AgBi(SeO4)2 (I-4); r²SCAN; Fröhlich polaron constant α of conduction electrons 2.98; polaronic binding energy of a conduction electron 118 meV; electron polaron effective mass 1.2 mₑ; valence-band Fröhlich constant 6.71; average longitudinal optical (LO) phonon energy 38 meV
NaCa4B3O9 (Ama2, no. 40); r²SCAN; Fröhlich polaron constant α of conduction electrons 3.50; polaronic binding energy of a conduction electron 191 meV; electron polaron effective mass 1.2 mₑ; average longitudinal optical (LO) phonon energy 52 meV
BaAs2F12 (P1, no. 1); r2SCAN+rVV10 and r2SCAN; Fröhlich polaron constant α of conduction electrons 5.67; average longitudinal optical (LO) phonon energy 34 meV
BaB4O7 (Pmn2_1, no. 31); r²SCAN; Fröhlich polaron constant α of conduction electrons 4.04; polaronic binding energy of a conduction electron 364 meV; electron polaron effective mass 6.2 mₑ; valence-band Fröhlich constant 7.62; average longitudinal optical (LO) phonon energy 85 meV
C12H18BaN8O10 (C2, no. 5); r2SCAN+rVV10 and r2SCAN; Fröhlich polaron constant α of conduction electrons 12.2; average longitudinal optical (LO) phonon energy 35 meV
NASICON-type Li3In2P3O12 (R-3, no. 148); r²SCAN; Fröhlich polaron constant α of conduction electrons 2.67; polaronic binding energy of a conduction electron 180 meV; electron polaron effective mass 0.98 mₑ; average longitudinal optical (LO) phonon energy 65 meV
ZrCaGe2O7 (C2, no. 5); r²SCAN; Fröhlich polaron constant α of conduction electrons 2.64; polaronic binding energy of a conduction electron 155 meV; electron polaron effective mass 0.89 mₑ; valence-band Fröhlich constant 6.58; average longitudinal optical (LO) phonon energy 56 meV
CsUO3Cl (P21/m); r²SCAN; Fröhlich polaron constant α of conduction electrons 29.7; valence-band Fröhlich constant 12.1; average longitudinal optical (LO) phonon energy 36 meV
ordered ZnSn0.5Ge0.5N2 (I-4, no. 82); r²SCAN; Fröhlich polaron constant α of conduction electrons 0.324; polaronic binding energy of a conduction electron 25 meV; electron polaron effective mass 0.14 mₑ; valence-band Fröhlich constant 0.912; binding energy of the hole polaron 72 meV; polaron-renormalized hole effective mass 1.7 mₑ
GaBaSbO5 (C2/c, no. 15); r²SCAN; Fröhlich polaron constant α of conduction electrons 1.80; polaronic binding energy of a conduction electron 100 meV; electron polaron effective mass 0.48 mₑ; valence-band Fröhlich constant 5.46; binding energy of the hole polaron 329 meV; average longitudinal optical (LO) phonon energy 54 meV
Ga2P3O9F3 (P6_3/m, no. 176); r²SCAN; Fröhlich polaron constant α of conduction electrons 2.54; polaronic binding energy of a conduction electron 179 meV; electron polaron effective mass 0.92 mₑ; valence-band Fröhlich constant 14.5; average longitudinal optical (LO) phonon energy 68 meV
TlTmSe2 (R-3m); r2SCAN+rVV10 and r2SCAN; Fröhlich polaron constant α of conduction electrons 2.23; polaronic binding energy of a conduction electron 45 meV; electron polaron effective mass 1.4 mₑ; valence-band Fröhlich constant 1.25; binding energy of the hole polaron 25 meV; polaron-renormalized hole effective mass 0.34 mₑ
AgGaGeO4 (I-4); r²SCAN; Fröhlich polaron constant α of conduction electrons 1.66; polaronic binding energy of a conduction electron 84 meV; electron polaron effective mass 0.46 mₑ; valence-band Fröhlich constant 5.91; average longitudinal optical (LO) phonon energy 50 meV
TeSe3O9 (Cc); r²SCAN; Fröhlich polaron constant α of conduction electrons 5.01; polaronic binding energy of a conduction electron 288 meV; valence-band Fröhlich constant 9.72; average longitudinal optical (LO) phonon energy 53 meV
Mg2CaSb2 (P-3m1, no. 164); r2SCAN+rVV10 and r2SCAN; Fröhlich polaron constant α of conduction electrons 0.633; polaronic binding energy of a conduction electron 18 meV; electron polaron effective mass 0.36 mₑ; valence-band Fröhlich constant 0.552; binding energy of the hole polaron 16 meV; polaron-renormalized hole effective mass 0.30 mₑ
Ba3Te4O11 (P-1, no. 2); r²SCAN; Fröhlich polaron constant α of conduction electrons 6.39; average longitudinal optical (LO) phonon energy 33 meV
BaSeF (C2/m, no. 12); r2SCAN+rVV10 and r2SCAN; Fröhlich polaron constant α of conduction electrons 4.57; polaronic binding energy of a conduction electron 137 meV; electron polaron effective mass 6.6 mₑ; valence-band Fröhlich constant 5.36; binding energy of the hole polaron 163 meV; average longitudinal optical (LO) phonon energy 28 meV
TmPb2SbO6 (R-3, no. 148); r²SCAN; Fröhlich polaron constant α of conduction electrons 2.10; polaronic binding energy of a conduction electron 100 meV; electron polaron effective mass 0.63 mₑ; valence-band Fröhlich constant 3.56; binding energy of the hole polaron 174 meV; polaron-renormalized hole effective mass 3.2 mₑ
In2ZnSe2S2 (C2, no. 5); r2SCAN+rVV10 and r2SCAN; Fröhlich polaron constant α of conduction electrons 0.508; polaronic binding energy of a conduction electron 15 meV; electron polaron effective mass 0.19 mₑ; valence-band Fröhlich constant 0.926; binding energy of the hole polaron 28 meV; average longitudinal optical (LO) phonon energy 30 meV
C4H7KO6 (Cc, no. 9); r2SCAN+rVV10 and r2SCAN; Fröhlich polaron constant α of conduction electrons 7.00; valence-band Fröhlich constant 15.0; average longitudinal optical (LO) phonon energy 55 meV
SnBa2S3F2 (Pnma, no. 62); r²SCAN; Fröhlich polaron constant α of conduction electrons 3.03; polaronic binding energy of a conduction electron 105 meV; average longitudinal optical (LO) phonon energy 33 meV
CdZnS2 (P-4m2); r²SCAN; Fröhlich polaron constant α of conduction electrons 0.557; polaronic binding energy of a conduction electron 22 meV; electron polaron effective mass 0.19 mₑ; valence-band Fröhlich constant 1.07; binding energy of the hole polaron 42 meV; polaron-renormalized hole effective mass 0.81 mₑ
SnIn2ZnO6 (R3, no. 146); r²SCAN; Fröhlich polaron constant α of conduction electrons 1.03; polaronic binding energy of a conduction electron 67 meV; electron polaron effective mass 0.25 mₑ; valence-band Fröhlich constant 4.29; binding energy of the hole polaron 294 meV; polaron-renormalized hole effective mass 9.5 mₑ
Zn3InGaO6 (R3m); r²SCAN; Fröhlich polaron constant α of conduction electrons 1.01; polaronic binding energy of a conduction electron 67 meV; electron polaron effective mass 0.27 mₑ; valence-band Fröhlich constant 3.55; binding energy of the hole polaron 243 meV